At the r2SCAN+rVV10 level, C8H14CdO12 (space group P-1) shows an electron effective mass at 5° from the a axis of 4.2 m_e, an electron effective mass me* (7° off the b-axis) of 5.7 m_e and an electron effective mass at 4° from the normal to the ab plane of 36 m_e.
According to r2SCAN+rVV10, Sr2Sb (space group I4/mmm) has a R at λ = 450 nm of 42 %, a R at λ = 550 nm of 31 %, a R at λ = 633 nm of 26 % and a R at λ = 650 nm of 26 %.
According to r2SCAN+rVV10 with HSE06 band edges, Ti(0001)/Sr-terminated SrHfO3(010) has a Schottky barrier to the conduction band of 1.15 eV.
According to r2SCAN+rVV10, a film of tetragonal Zr5Te4(110) on TiO2(112) (I41/amd) (remark: this method failed a lab check: work of separation) has a W_sep of 1.02 J m-2.
According to r2SCAN+rVV10, C11H16N2O2S (space group P-1) has a volume per atom of 8.4 Å³/atom.
According to r2SCAN+D3(BJ), a nanosheet of ZnSbI (space group Cmcm) (1-layer-thick film) has an energy of cleavage of 0.21 J m-2.
At the rVV10 level, LiV3O8 (space group P21/m) (remark: without LO-TO splitting) shows a highest Γ-point phonon frequency of 1007 1/cm.
At the r2SCAN with HSE06 band edges level, the palladium vacancy in Ba2CaPd3O6 (space group Fmmm) (Wyckoff 16n, x = 0.16, y = 0, z = 0.15, optimum growth conditions for this defect to form) (remark: further charges may be stable) shows a defect formation energy at mid-gap of 0.25 eV.
At the r2SCAN meta-GGA level, Pr4Th6H6Se15 (space group P-6) shows an E_f of -1.81 eV atom⁻¹.
At the r2SCAN + spin-orbit coupling level, MoSi2-type OsAl2 (remark: The undoped crystal's own electrons and holes change the coefficient by 10 μV/K or more up to 10¹⁸ per cm³ at 600 K and up to 10¹⁹ at 900 K, and the second set's often at heavier doping and lower temperature too. Those values hang on the gap, and on giving electrons and holes the same relaxation time. HSE06 gives these bands a gap of 1.05 eV) shows an undoped electrical conductivity over relaxation time at 300 K of 0.00019 ×10¹⁸ per Ω m s, an undoped electrical conductivity over relaxation time at 600 K of 0.084 ×10¹⁸ per Ω m s and an undoped electrical conductivity over relaxation time at 900 K of 0.86 ×10¹⁸ per Ω m s.
According to r2SCAN meta-GGA, V2CrPt8 (space group C2/m) has a magnitude of e²qQ/h at the Cr site of 2.36 MHz and a position of the highest-frequency peak in the chromium NQR spectrum of 1.31 MHz.
According to r2SCAN+rVV10 shifted to the HSE06 gap, C22H30MgN4O12 (space group P-1) has a principal refractive index at 589 nm (20° from a) of 1.58, a 589 nm refractive index along an indicatrix axis inclined at 33° to b of 1.80 and a refractive index (589 nm, 37° from c) of 1.83.
According to r2SCAN meta-GGA, Ca5Pd2Sb (space group I4/mcm) has a CIE L* of 68, a CIELAB a* (+ red, − green) of 3, a yellowness (b*) of 2 and a colour coordinate C* (CIELAB) of 3.
At the HSE06 hybrid DFT level, LiTaTe3O12 (space group P1) shows a calculated VBM–CBM gap of 3.49 eV.
At the r2SCAN meta-GGA level, Zr3Ru2Pt (space group P4/mmm) shows an electric field gradient Vzz at Ru of 2.41 ×10²¹ V/m², an electric field gradient asymmetry η at the ruthenium nucleus of 0.00, a magnitude of e²qQ/h at the Ru site of 26.8 MHz and a position of the highest-frequency peak in the ruthenium NQR spectrum of 8.03 MHz.
According to r2SCAN+rVV10, with PBEsol+U's ε∞, Ba2FeSbS5 (space group Pnma) has a static εr of 13.5.